First-principles data

Crystal	Space group	Case	Functional	Remark	Result
Dy3AgGeS7	P63	Ag on Dy's site	r2SCAN with HSE06 band edges	further charges may be stable	N_unpaired (excluding 4f, q = 0) 0.00; N_unpaired (excluding 4f, q = -1) 1; N_unpaired (excluding 4f, q = -2) 0.00; N_unpaired (excluding 4f, q = -4) 0.00
CsSm(CO3)2	No. 15	zirconium replacing samarium	r2SCAN with HSE06 band edges	-	N_unpaired (excluding 4f, q = +1) 0.00; N_unpaired (excluding 4f, q = 0) 1